First-principles data

| Compound | Space group | Method | Result |
|---|---|---|---|
| trigonal Ba2 O3 Sr1 | P$\bar{3}$m1 | r2SCAN + SOC | spin-orbit splitting energy Δ$_0$ of the valence band 0.21 eV; hole-band spin splitting 0.00 meV; valence-band spin-splitting coefficient α 0.00 eV Å; energy separation of the spin-split conduction bands 0.00 meV; spin-splitting strength α in the conduction band 0.00 eV Å |
| cubic K3 Te4 V1 | I$\bar{4}$3m | r2SCAN + SOC | spin-orbit splitting energy Δ$_0$ of the valence band 0.42 eV; hole-band spin splitting 1 meV; energy separation of the spin-split conduction bands 1 meV |